DFT results

[rMS-RPBEl] Al₂PBi (space group R3̄m): density of states within about 0.4 eV of the Fermi level = 0.377 states/eV per atom
[DFT-HSE06] CaLa₂Si₂ (space group P4/mbm), germanium replacing silicon (Ge_Si), on 1 of 12 sublattice sites: density of states within about 0.4 eV of the Fermi level = 0.331 states/eV per atom
[HSE03] TaNbMoAl₉ (space group Fmm2), neutral hydrogen interstitial (Hᵢ), 36 atoms/cell: density of states within about 0.4 eV of the Fermi level = 0.261 states/eV per atom
[DFT-r2SCAN] HfTa₂Nb₂ (space group R3̄m), neutral antisite tantalum on the hafnium sublattice (Ta_Hf), 35 atoms/cell: density of states within about 0.4 eV of the Fermi level = 1.303 states/eV per atom
[SOGGA] Sr₃Sc₂O₇ (space group I4/mmm): density of states within about 0.4 eV of the Fermi level = 0.886 states/eV per atom
[DFT-PBEsol] TaTiNbMo₃ (space group P2₁/m): density of states within about 0.4 eV of the Fermi level = 0.940 states/eV per atom, energy relative to the P2/m order = -3.235 meV/atom
[DFT-HSE06] Zr₅Ga₂Sb (space group Fmmm): density of states within about 0.4 eV of the Fermi level = 0.823 states/eV per atom
[DFT-HSE06] Zr3PdZn8 (space group Cm), neutral Zr vacancy (next to 3 Pd, 12 Zn and 1 Zr), 36-atom cell: density of states within about 0.4 eV of the Fermi level = 0.492 states/eV per atom